First-principles data

beta-quartz-type beryllium fluoride was studied in DFT (PBEsol), where its min. optical phonon freq. at Γ (imag. as negative) equals -43.70 cm^-1.
In experiments on NaClO4 (Cmcm), the cohesive energy is 2.818 eV per atom. In experiments on NaClO4 (orthorhombic, Cmcm), the density is 2.5357 g/cm³. NaClO₄ (sodium perchlorate) [I-42m] was studied in DFT (r2SCAN), where its mass per unit volume equals 2.59 g cm⁻³, its energy above the lowest-energy combination of other phases equals 70 meV per atom and its cohesive energy per atom equals 2.94 eV atom⁻¹.